DFT results

The (11-20) surface plane of rhombohedral As6Ge4O25Sn (R-3, no. 148) was studied in r2SCAN+rVV10, where its depth of the valence band maximum below the vacuum level in semilocal DFT equals 9.61 eV and its depth of the conduction band minimum below the vacuum level in semilocal DFT equals 6.04 eV. Within r2SCAN+rVV10, the (0001) surface of InSiS3 (R-3) is found to have a depth of the valence band maximum below the vacuum level in semilocal DFT of 6.32 eV and a depth of the conduction band minimum below the vacuum level in semilocal DFT of 4.61 eV. The (0001) surface plane of trigonal BaCl6Mg2 (P-31m, no. 162) (atoms: as cut) was studied in r2SCAN+rVV10, where its depth of the valence band maximum below the vacuum level in semilocal DFT equals 4.10 eV and its depth of the conduction band minimum below the vacuum level in semilocal DFT equals -2.14 eV. Within r2SCAN+rVV10, the (0001) surface of AlPO4 (R-3) is found to have a depth of the valence band maximum below the vacuum level in semilocal DFT of 8.53 eV and a depth of the conduction band minimum below the vacuum level in semilocal DFT of 2.56 eV.